Simulation summary

## BaPdZnSn2 in I-4m2, #119
r²SCAN results
real permittivity ε′ at 633 nm: 6.0
imaginary part of the relative permittivity at 633 nm: 17

## Ba2AgAu6Sn in C2/m, #12
r²SCAN results
real permittivity ε′ at 633 nm: -8.4
imaginary part of the relative permittivity at 633 nm: 15

## CaLa2GaO in P4/mmm, #123
r²SCAN results
real permittivity ε′ at 633 nm: -3.0
imaginary part of the relative permittivity at 633 nm: 18

## Ti5Pt3O in P63/mcm, #193
r²SCAN results
real permittivity ε′ at 633 nm: -0.42
imaginary part of the relative permittivity at 633 nm: 25

## Ca8Au2N3 in C2/m, #12
r²SCAN results
real permittivity ε′ at 633 nm: 3.1
imaginary part of the relative permittivity at 633 nm: 2.7

## VCrIrPt in Pmmm, #47
r²SCAN results
real permittivity ε′ at 633 nm: 9.0
imaginary part of the relative permittivity at 633 nm: 36

## MgBi2 in P4/nmm, #129
r2SCAN+rVV10 results
real permittivity ε′ at 633 nm: -6.1
imaginary part of the relative permittivity at 633 nm: 8.7

## SrNiP in P213, #198
r²SCAN results
real permittivity ε′ at 633 nm: -0.78
imaginary part of the relative permittivity at 633 nm: 11